[r2SCAN+rVV10] amorphous Ge32Sn14S54 (remark: a learned potential made the glass): site-averaged Ge Born charge = 2.41 e, site-averaged S Born charge = -2.24 e, site-averaged Sn Born charge = 3.16 e
[r2SCAN+rVV10] amorphous Si68Ca20B12 oxynitride with 60% N (remark: a learned potential made the glass): site-averaged B Born charge = 2.00 e, site-averaged Ca Born charge = 2.44 e, site-averaged N Born charge = -2.27 e, site-averaged O Born charge = -1.95 e, site-averaged Si Born charge = 3.15 e
[r2SCAN+rVV10] amorphous 37Al2O3–63TiO2 (mol%) (remark: a learned potential made the glass): site-averaged Al Born charge = 3.09 e, site-averaged O Born charge = -2.19 e, site-averaged Ti Born charge = 4.62 e
[r2SCAN+rVV10] amorphous 29.7Y2O3–31.9SiO2–15.2Lu2O3–23.2HfO2 (mol%) (remark: a learned potential made the glass): site-averaged Hf Born charge = 4.62 e, site-averaged Lu Born charge = 3.61 e, site-averaged O Born charge = -2.20 e, site-averaged Si Born charge = 3.23 e, site-averaged Y Born charge = 3.74 e
[r2SCAN+rVV10] amorphous Si50K30P20 oxide (remark: a learned potential made the glass): site-averaged K Born charge = 1.18 e, site-averaged O Born charge = -1.54 e, site-averaged P Born charge = 3.22 e, site-averaged Si Born charge = 3.08 e
[r2SCAN+rVV10] amorphous Zn58Sn26In16 oxide (remark: a learned potential made the glass): site-averaged In Born charge = 3.23 e, site-averaged O Born charge = -2.08 e, site-averaged Sn Born charge = 3.90 e, site-averaged Zn Born charge = 2.16 e
[r2SCAN+rVV10] a-As11Se61Te28 (remark: a learned potential made the glass): site-averaged As Born charge = 1.79 e, site-averaged Se Born charge = -0.85 e, site-averaged Te Born charge = 1.13 e
[r2SCAN+rVV10] a-Si0.65La0.35O0.856N0.646 (remark: a learned potential made the glass): site-averaged La Born charge = 4.06 e, site-averaged N Born charge = -2.49 e, site-averaged O Born charge = -2.16 e, site-averaged Si Born charge = 3.16 e